| formula | symmetry | theory | result |
|---|---|---|---|
| NiAg₃O₆ (nickel silver oxide) | Cmmm | r2SCAN | unit cell volume 248.9 Å³; number of atoms in the cell 20 |
| CuNb₂S₄ (copper niobium sulfide) | Pmc2₁ | r²SCAN+rVV10 | unit-cell volume (14 atoms) 252.7 Å³ |
| Ti-Bi compound Ti₃Bi | Pm3̄n | PBE | conventional cell volume 149.8 Å³; number of formula units Z 2; volume per atom 18.73 Å³ |
| RbTaF6 | R-3 | r2SCAN | volume of the conventional unit cell (hexagonal axes, Z = 3) 389.0 Å³ |
| AgMgScBr₆ (silver magnesium scandium bromide) | P312 | optB86b-vdW | conventional cell volume (9 atoms) 249.3 Å³ |
| ZnTa₂O₆ (zinc tantalum oxide) | C2 | PET-OMAD-S+D3(BJ) (machine-learned potential) | conventional cell volume (Z = 2) 216.9 Å³ |
| Ni3Pt | Fm-3m | MACE-MPA-0 (machine-learned potential) | cell volume (16 atoms) 197.5 Å³ |
| Sc₂InN₃ (scandium indium nitride) | I4/mmm | PBEsol | unit cell volume (Z = 2) 139.5 Å³; volume per atom 11.62 Å³ |
| BaZnGe | P63/mmc | r2SCAN | unit-cell volume 330.6 Å³; number of atoms in the cell 12 |
| CaTaNO2 | I4/mcm | mBEEF | unit cell volume 244.3 Å³; number of formula units Z 4; volume per atom 12.21 Å³ |
| K4Li4Se3S | I4mm | PET-OMAD-S (machine-learned potential) | cell volume 554.2 Å³; number of atoms in the cell 24 |
| K₃Re₂NCl₁₀ | I4/mmm | r²SCAN+rVV10 | cell volume (Z = 2) 826.9 Å³ |
| Cu | Cmcm | GFN1-xTB (tight binding) | volume of the unit cell (4 atoms) 58.52 Å³ |
| Mo₄Se₅Te₃ | Pm | LDA | conventional cell volume 259.4 Å³; number of atoms in the cell 12 |
| Ga₇Ge₂ (gallium germanide) | C2/m | r2SCAN | cell volume V 743.4 Å³; number of atoms in the cell 36 |
| hexagonal Pd2Ge | P-62m | PET-OMat-S (machine-learned potential) | unit-cell volume 138.7 Å³; number of atoms in the cell 9; volume per atom 15.41 Å³ |
| Cd₄Se₃Te | Pmmm | r2SCAN | unit cell volume 194.3 Å³; number of formula units Z 1; volume per atom 24.29 Å³ |
| NiSn | P213 | optB88-vdW | conventional cell volume 134.7 Å³; number of formula units Z 4 |
| SnSSe | P6₃mc | CHGNet 0.3.0+D3(BJ) (machine-learned potential) | cell volume V (Z = 2) 141.0 Å³ |
| InGaAlSb₃ (indium gallium aluminum antimonide) | Cm | PET-MAD-S 1.6 (machine-learned potential) | cell volume 372.2 Å³; number of formula units Z 2 |
| Cu₂GeS₂Te | Cm | MACE-MPA-0 (machine-learned potential) | cell volume V (12 atoms) 258.1 Å³ |
| RbO₃Br | R3m | r2SCAN | cell volume V (hexagonal axes) 268.2 Å³; number of atoms in the cell 15 |
| Tl₂SCl₆ | Fm3̄m | PET-OMAD-S (machine-learned potential) | unit cell volume 887.6 Å³; number of formula units Z 4; volume per atom 24.66 Å³ |
| wurtzite AlP | P6₃mc | r2SCAN | unit cell volume (4 atoms) 82.28 Å³ |